DFT results

At the r2SCAN meta-GGA level, Cu₂Be₃Te₄ (copper beryllium telluride) (P4̄3m, no. 215) shows an enthalpy of formation of -0.19 eV atom⁻¹.
According to DFT (PBE), LiBeN (lithium beryllium nitride) (P2₁/c, no. 14) has an enthalpy of formation of -0.87 eV atom⁻¹.